| Crystal | Symmetry | System | Functional | Remark | Result |
|---|---|---|---|---|---|
| Ni3Zn4 | P63/m | - | r2SCAN | - | energy above the hull (EAH) 67 meV/atom; cohesive energy per atom 3.01 eV/atom; density of states at the Fermi level 0.48 per eV per atom; band value of the electronic specific heat coefficient 7.91 mJ/(mol K²); theoretical density 8.69 g/cm³ |
| NiRhCu | P2₁/m | - | r2SCAN | - | energy above the hull (EAH) 45 meV/atom; cohesive energy per atom 4.62 eV/atom; density of states at the Fermi level 0.86 per eV per atom; band value of the electronic specific heat coefficient 6.09 mJ/(mol K²); theoretical density 10.29 g/cm³ |
| Ca2Au3Zn | Cm | - | r2SCAN | - | energy above the hull (EAH) 0.0 meV/atom; cohesive energy per atom 3.38 eV/atom; density of states at the Fermi level 0.41 per eV per atom; band value of the electronic specific heat coefficient 5.76 mJ/(mol K²); theoretical density 9.39 g/cm³; formation energy with SOC -0.733 eV/atom |
| La₂Rh₄Ge₃Bi | P-4m2 | - | r2SCAN | - | energy above the hull (EAH) 113 meV/atom; cohesive energy per atom 5.18 eV/atom; density of states at the Fermi level 0.46 per eV per atom; band value of the electronic specific heat coefficient 10.9 mJ/(mol K²); theoretical density 9.38 g/cm³; formation energy with SOC -0.808 eV/atom |
| Ni₃P₂ | P-4m2 | - | PBEsol+DMFT | - | electronic specific heat coefficient 9.290 mJ/(mol K²) |
| NbCrFe | Amm2 | - | r2SCAN | - | energy above the hull (EAH) 101 meV/atom; cohesive energy per atom 4.78 eV/atom; density of states at the Fermi level 0.78 per eV per atom; band value of the electronic specific heat coefficient 5.52 mJ/(mol K²); theoretical density 8.11 g/cm³ |
| amorphous Zr74Hf20Si6 oxide | - | - | r2SCAN+rVV10 | a learned potential made the glass | S_vib(300 K) 2.25 k_B per atom; zero-point vibrational energy (ZPVE) 70.3 meV/atom |
| Ba₂OTe | P4/nmm | - | PBEsol | - | minimum optical phonon frequency ω_min at the Γ point (imaginary modes negative) 33.55 cm⁻¹; mean coefficient of linear thermal expansion at T = 300 K 15.02 10⁻⁶/K; linear thermal expansion coefficient perpendicular to the c axis at 300 K 16.71 10⁻⁶/K; linear expansion coefficient α∥c at 300 K 11.64 10⁻⁶/K; Grüneisen γ(300 K) 1.375; heat capacity at constant pressure (300 K) 96.84 J/(mol K) |
| Ca₂Ni₄Ga₃Si | P-4m2 | - | r2SCAN | - | energy above the hull (EAH) 69 meV/atom; cohesive energy per atom 4.07 eV/atom; density of states at the Fermi level 0.54 per eV per atom; band value of the electronic specific heat coefficient 12.8 mJ/(mol K²); theoretical density 5.72 g/cm³ |
| InSbO₃ | P4₁ | - | PET-OMat, harmonic, on a structure that the potential relaxed and DFT didn't | - | edge ratio ν_high/ν_low of the lowest-lying vibrational band gap predicted by an ML potential (1 for a gapless spectrum) 1.05; vibrational zero-point energy calculated with a machine learning force field 53.4 meV/atom; S_vib (298 K, MLIP) 124.5 J/(mol K) |
| ScPdGe | P-62m | - | r2SCAN | - | 50 K vibrational entropy 10.2 J/(mol K); 100 K vibrational entropy 34.2 J/(mol K); 200 K vibrational entropy 74.7 J/(mol K); 298 K vibrational entropy 102.0 J/(mol K); 600 K vibrational entropy 153.0 J/(mol K); 1000 K vibrational entropy 190.8 J/(mol K) |
| Sc3CoAu | Fmmm | - | r2SCAN | - | energy above the hull (EAH) 144 meV/atom; cohesive energy per atom 4.45 eV/atom; density of states at the Fermi level 0.64 per eV per atom; band value of the electronic specific heat coefficient 7.50 mJ/(mol K²); theoretical density 6.79 g/cm³; formation energy with SOC -0.418 eV/atom |
| SrPtIn₂ | Cmcm | - | r2SCAN | - | energy above the hull (EAH) 0.0 meV/atom; cohesive energy per atom 3.87 eV/atom; density of states at the Fermi level 0.41 per eV per atom; band value of the electronic specific heat coefficient 3.88 mJ/(mol K²); theoretical density 8.66 g/cm³; formation energy with SOC -0.787 eV/atom |
| Rb₃CaAs₂O₆ | P-3m1 | - | r2SCAN | - | energy above the hull (EAH) 64 meV/atom; cohesive energy per atom 4.19 eV/atom; density of states at the Fermi level 0.38 per eV per atom; band value of the electronic specific heat coefficient 10.8 mJ/(mol K²); theoretical density 3.90 g/cm³ |
| Sc4Mo2C3S3 | C2/c | - | r2SCAN | - | energy above the hull (EAH) 70 meV/atom; cohesive energy per atom 6.16 eV/atom; density of states at the Fermi level 0.08 per eV per atom; band value of the electronic specific heat coefficient 2.3 mJ/(mol K²); theoretical density 4.95 g/cm³ |
| Mg4Pt15Sn | P4/mmm | - | r2SCAN | - | energy above the hull (EAH) 2 meV/atom; cohesive energy per atom 5.35 eV/atom; density of states at the Fermi level 0.82 per eV per atom; band value of the electronic specific heat coefficient 38.8 mJ/(mol K²); theoretical density 16.96 g/cm³; formation energy with SOC -0.547 eV/atom |
| Hf2FeSi | Amm2 | - | PBEsol+DMFT | - | electronic specific heat coefficient 7.260 mJ/(mol K²) |
| La3Pt4Sn4 | Immm | - | r2SCAN | - | energy above the hull (EAH) 89 meV/atom; cohesive energy per atom 5.32 eV/atom; density of states at the Fermi level 0.56 per eV per atom; band value of the electronic specific heat coefficient 14.4 mJ/(mol K²); theoretical density 10.23 g/cm³; formation energy with SOC -0.971 eV/atom |
| YFeGe₂ | Pnma | - | r2SCAN | - | energy above the hull (EAH) 52 meV/atom; cohesive energy per atom 4.64 eV/atom; density of states at the Fermi level 0.33 per eV per atom; band value of the electronic specific heat coefficient 3.12 mJ/(mol K²); theoretical density 6.66 g/cm³ |
| Ti₃TaN₄ | Pm-3m | - | r2SCAN | - | energy above the hull (EAH) 64 meV/atom; cohesive energy per atom 6.88 eV/atom; density of states at the Fermi level 0.42 per eV per atom; band value of the electronic specific heat coefficient 8.00 mJ/(mol K²); theoretical density 8.06 g/cm³; formation energy with SOC -1.730 eV/atom |
| In8Ga | I4/mmm | - | r2SCAN | - | cohesive energy per atom 2.42 eV/atom; density of states at the Fermi level 0.38 per eV per atom; band value of the electronic specific heat coefficient 8.01 mJ/(mol K²); theoretical density 7.20 g/cm³ |
| V₃Co | Pm-3n | - | r2SCAN | - | Cp(300 K) 92.4 J/(mol K); heat capacity per unit mass at 300 K 0.437 kJ/(kg K); electronic contribution to the heat capacity 2.0 J/(mol K) |
| CaLaRh₂ | P4/mmm | - | r2SCAN | - | energy above the hull (EAH) 75 meV/atom; cohesive energy per atom 4.76 eV/atom; density of states at the Fermi level 0.33 per eV per atom; band value of the electronic specific heat coefficient 3.16 mJ/(mol K²); theoretical density 7.59 g/cm³ |
| Y₂RhIrZn | Imm2 | - | r2SCAN | - | energy above the hull (EAH) 0.0 meV/atom; cohesive energy per atom 5.29 eV/atom; density of states at the Fermi level 0.48 per eV per atom; band value of the electronic specific heat coefficient 5.65 mJ/(mol K²); theoretical density 9.01 g/cm³; formation energy with SOC -0.823 eV/atom |
| MoPd4Ag | Pmmm | - | PBEsol+DMFT | - | electronic specific heat coefficient 8.922 mJ/(mol K²) |
| Mg2Sc2O5 | Cmcm | - | PET-MAD, harmonic, at constant volume, on a structure that the potential relaxed and DFT didn't | - | MLIP harmonic CV(298 K) 169.2 J/(mol K) |
| strontium monofluorophosphate (SrPO₃F) | P2₁/c | - | r2SCAN | - | Cv(50 K) 24.0 J/(mol K); Cv(100 K) 54.6 J/(mol K); Cv(200 K) 86.4 J/(mol K); Cv(298 K) 105.0 J/(mol K); Cv(600 K) 132.0 J/(mol K); Cv(1000 K) 142.2 J/(mol K) |
| Hf₄Zr₄In₃ | Immm | - | r2SCAN | - | energy above the hull (EAH) 47 meV/atom; cohesive energy per atom 5.25 eV/atom; density of states at the Fermi level 0.63 per eV per atom; band value of the electronic specific heat coefficient 16.4 mJ/(mol K²); theoretical density 9.60 g/cm³; formation energy with SOC -0.216 eV/atom |
| Ti₆Rh₅Ge | Immm | - | r2SCAN | - | energy above the hull (EAH) 90 meV/atom; cohesive energy per atom 5.66 eV/atom; density of states at the Fermi level 0.74 per eV per atom; band value of the electronic specific heat coefficient 21.0 mJ/(mol K²); theoretical density 8.17 g/cm³ |
| (010)-oriented TiPdSi surface | Pnma | 7.5 Å film | PBEsol+DMFT | - | electronic specific heat coefficient 5.376 mJ/(mol K²) |
| Li₄(OH)₃Br | P2₁/m | - | r2SCAN | - | Cv(50 K) 31 J/(mol K); Cv(100 K) 67 J/(mol K); Cv(200 K) 138 J/(mol K); Cv(298 K) 180 J/(mol K); Cv(600 K) 228 J/(mol K); Cv(1000 K) 244 J/(mol K) |
| YRu2RhB2 | Cmmm | - | r2SCAN | - | energy above the hull (EAH) 4 meV/atom; cohesive energy per atom 6.37 eV/atom; density of states at the Fermi level 0.52 per eV per atom; band value of the electronic specific heat coefficient 7.32 mJ/(mol K²); theoretical density 8.81 g/cm³ |